DFT results

r2SCAN+D3(BJ) run on TaW2S3Se3 (Cm) finished: average interlayer distance d = 6.215 angstrom
r2SCAN+rVV10 run on cobalt chloride (CoCl3) (No. 12) finished: average interlayer distance d = 5.641 angstrom
r2SCAN+D3(BJ) run on TaW4S8Se2 (Cm) finished: average interlayer distance d = 6.191 angstrom